Simulation summary

Within vdW-DF3-opt2, HfZr3Ir4Sb4 in P-42m is found to have a volume of the conventional unit cell of 259.2 Å³ and a number of atoms in the cell of 12.
Y₃PTe₂ in No. 164 was studied in PET-OMat-S (machine-learned potential), where its cell volume V equals 162.2 Å³ and its number of formula units Z equals 1.
ZrAgGe₂ in No. 129 was studied in GGA-PBEsol, where its volume of the conventional unit cell (Z = 2) equals 140.3 Å³ and its volume per atom equals 17.54 Å³.
Tl₄CdPu₃O₁₂ in No. 229 was studied in r²SCAN, where its volume of the unit cell equals 628.0 Å³, its number of formula units Z equals 2 and its volume per atom equals 15.70 Å³.